First-principles data

formula & symmetry & method & result \\
\hline
Cu3Hg2Al3Te8 & P-4 & r2SCAN meta-GGA & volume of the conventional unit cell 468.0 Å³; number of formula units Z 1 \\
LaPdAs & F-43m, no. 216 & r2SCAN meta-GGA & unit cell volume 287.9 Å³; number of atoms in the cell 12 \\
NaMnGe2O6 & C2/c, no. 15 & r2SCAN+U & unit cell volume (Z = 4) 464.8 Å³ \\
hcp Mg & P63/mmc, no. 194 & RPBE & volume of the unit cell (2 atoms) 47.42 Å³ \\
Nb6AlIn & Pm-3, no. 200 & DFT (PBEsol) & unit cell volume 140.6 Å³; number of atoms in the cell 8 \\
CdMn2WO6 & R3 & r2SCAN+U+rVV10 & unit-cell volume (hexagonal axes) 352.2 Å³; number of formula units Z 3 \\
m-Li2ZrO3 & - & PET-MAD-S 1.6 (machine-learned potential) & cell volume (24 atoms) 243.4 Å³ \\
NbSi3C4 & P-4m2, no. 115 & GFN1-xTB (tight binding) & unit cell volume 95.63 Å³; number of atoms in the cell 8 \\
Pb2Y2O7 & Fd-3m & r2SCAN meta-GGA & cell volume V (88 atoms) 1213 Å³ \\
rhombohedral CdSnO3 & - & r2SCAN+rVV10 & volume of the conventional unit cell (hexagonal axes, 30 atoms) 386.1 Å³ \\
α-Ga2O3 & R-3c & GFN1-xTB (tight binding) & volume of the conventional unit cell (hexagonal axes) 312.7 Å³; number of formula units Z 6 \\
rhombohedral double perovskite Ba2BiTaO6 & - & DFT (PBEsol) & cell volume (hexagonal axes, Z = 3) 470.2 Å³; volume per atom 15.67 Å³ \\